First-principles data

DFT-r2SCAN gives monoclinic K2Be2Si3O9 (P2_1/c, monoclinic) a distance to the next valence band of 0.00 eV. DFT-r2SCAN predicts that tetragonal K2ZrWN4 (I-4, tetragonal) has a distance to the next valence band of 0.00 eV. r2SCAN+rVV10 predicts that orthorhombic Fr4RbBr5 (Immm, orthorhombic) has a distance to the next valence band of 0.00 eV. r2SCAN+rVV10 gives triclinic C9H12BIO5 (P-1, triclinic) a distance to the next valence band of 0.22 eV. r2SCAN+rVV10 gives monoclinic C10H10O4 (P2_1/c, monoclinic) a distance to the next valence band of 0.05 eV. r2SCAN+rVV10 gives Na2ZnHf2Se6 (C2/m) a distance to the next valence band of 0.00 eV. DFT-r2SCAN predicts that hafnium zirconate (HfZrO4) (I4_1md, tetragonal) has a distance to the next valence band of 0.00 eV. r2SCAN+rVV10 gives monoclinic Cd2AsCl2 (P2_1/c, monoclinic) a distance to the next valence band of 0.78 eV. r2SCAN+rVV10 predicts that KErIn2Br6 (R3) has a distance to the next valence band of 0.22 eV. r2SCAN+rVV10 gives orthorhombic Ag2SnSe3 (Fdd2, orthorhombic) a distance to the next valence band of 0.00 eV. r2SCAN+rVV10 gives orthorhombic C7H7BrOS (P2_12_12_1, orthorhombic) a distance to the next valence band of 0.00 eV. r2SCAN+rVV10 gives tetragonal Cs2HgSiTe4 (I-42m, tetragonal) a distance to the next valence band of 0.00 eV.